Computed values

Calculations on Zn3Ga6AlGe3N13 (P63) with r2SCAN meta-GGA yield a cell volume V of 589.2 Å³ and a number of formula units Z of 2.

With PBE+U, we obtain for α-WCl<sub>6</sub> a cell volume V (hexagonal axes, 21 atoms) of 757.0 Å³ and a volume per atom of 36.05 Å³.

Calculations on rhombohedral In<sub>4</sub>BP<sub>5</sub> (R3m) with DFT-LDA yield a cell volume V (hexagonal axes, 30 atoms) of 672.0 Å³.

Calculations on monoclinic B<sub>2</sub>S<sub>2</sub>O<sub>9</sub> (C2) with DFT (PBE) yield a cell volume V (26 atoms) of 326.6 Å³.

With PET-OMat-S (machine-learned potential), we obtain for rhombohedral CsH (R3m) a cell volume V (hexagonal axes, 12 atoms) of 395.2 Å³.

With DFT-LDA, we obtain for rhombohedral NaNCO (R3m) a cell volume V (hexagonal axes, Z = 3) of 155.2 Å³.

With vdW-DF-cx, we obtain for trigonal Mo<sub>2</sub>NbSe<sub>2</sub>Te<sub>4</sub> (P3m1) a cell volume V of 222.5 Å³ and a number of formula units Z of 1.

Calculations on altaite (PbTe) with DFT-LDA yield a cell volume V of 263.0 Å³, a number of atoms in the cell of 8 and a volume per atom of 32.88 Å³.

With DFT-LDA, we obtain for tetragonal Sc<sub>2</sub>CuLiS<sub>4</sub> (I-42m) a cell volume V of 326.8 Å³ and a number of formula units Z of 2.

With HSE06 hybrid DFT, we obtain for PbMg2F6 (P4/mmm) a cell volume V (Z = 1) of 125.7 Å³.

With r2SCAN+U, we obtain for rhombohedral MoCrF<sub>6</sub> (R-3) a cell volume V (hexagonal axes, 24 atoms) of 308.6 Å³ and a volume per atom of 12.86 Å³.

With SevenNet-0+D3(BJ) (machine-learned potential), we obtain for triclinic Si<sub>3</sub>GeN<sub>4</sub>O<sub>2</sub> (P1) a cell volume V of 123.4 Å³, a number of atoms in the cell of 10 and a volume per atom of 12.34 Å³.

With HSE12s, we obtain for monoclinic Ir<sub>3</sub>CoNb<sub>2</sub> (C2/m) (remark: doubtful) a cell volume V of 182.6 Å³ and a number of formula units Z of 2.

With r2SCAN meta-GGA, we obtain for monoclinic KBCN (Cc) a cell volume V of 582.1 Å³ and a number of atoms in the cell of 32.

Calculations on orthorhombic CuV (Cmmm) with r2SCAN meta-GGA yield a cell volume V (Z = 4) of 99.79 Å³.

With DFT (PBEsol), we obtain for rhombohedral InSbSe<sub>3</sub> (R3m) a cell volume V (hexagonal axes) of 363.9 Å³ and a number of atoms in the cell of 15.

Calculations on VGeSi (F222) with DFT (PBE) yield a cell volume V (Z = 8) of 331.4 Å³.

With r2SCAN+U, we obtain for monoclinic Ce<sub>2</sub>Tl<sub>5</sub>Br<sub>12</sub> (C2/m) a cell volume V of 1478 Å³ and a number of atoms in the cell of 38.

With r2SCAN meta-GGA, we obtain for rhombohedral SnNi<sub>2</sub>Sb (R-3m) (remark: doubtful: it relaxed to a cell whose proportions differ from the given one's by over 8%) a cell volume V (hexagonal axes, Z = 3) of 213.3 Å³.

With r2SCAN meta-GGA, we obtain for wurtzite AlN a cell volume V (4 atoms) of 41.54 Å³.

Calculations on trigonal Al<sub>2</sub>MgSiO<sub>6</sub> (P-3m1) with PET-OMAD-S+D3(BJ) (machine-learned potential) yield a cell volume V (Z = 1) of 100.1 Å³.

Calculations on tetragonal Au<sub>2</sub>YMg<sub>2</sub> (I4/mmm) with r2SCAN meta-GGA yield a cell volume V of 213.2 Å³, a number of atoms in the cell of 10 and a volume per atom of 21.32 Å³.

With DFT (PBEsol), we obtain for rhombohedral Zn<sub>2</sub>STe (R3m) a cell volume V (hexagonal axes) of 288.2 Å³ and a number of formula units Z of 3.

Calculations on trigonal CdPbSTe (P3m1) with PET-OMAD-S (machine-learned potential) yield a cell volume V (4 atoms) of 132.2 Å³ and a volume per atom of 33.04 Å³.

With r2SCAN meta-GGA, we obtain for monoclinic Pt<sub>7</sub>Pd<sub>5</sub> (C2/m) a cell volume V of 364.3 Å³ and a number of formula units Z of 2.

Calculations on tetragonal Sn<sub>2</sub>Rh (I4/mcm) with rVV10 yield a cell volume V (Z = 4) of 250.8 Å³.

Calculations on trigonal NiCu<sub>2</sub> (P-3m1) with WC yield a cell volume V (Z = 1) of 32.78 Å³.

Calculations on monoclinic VNb<sub>6</sub> (C2/m) with r2SCAN meta-GGA yield a cell volume V of 243.4 Å³ and a number of atoms in the cell of 14.

With PET-OMAD-S (machine-learned potential), we obtain for rhombohedral Ga<sub>8</sub>Y<sub>3</sub>Ca (R3m) a cell volume V (hexagonal axes) of 691.4 Å³ and a number of formula units Z of 3.

With r2SCAN meta-GGA, we obtain for orthorhombic RbSbB<sub>2</sub>O<sub>6</sub> (Pmn2<sub>1</sub>) a cell volume V (20 atoms) of 267.0 Å³.

With DFT (PBEsol), we obtain for hexagonal VNb<sub>4</sub>C<sub>2</sub>N<sub>3</sub> (P-6m2) a cell volume V (10 atoms) of 104.6 Å³.

Calculations on rhombohedral CeCaAs<sub>2</sub> (R-3m) with r2SCAN meta-GGA yield a cell volume V (hexagonal axes, Z = 3) of 319.1 Å³.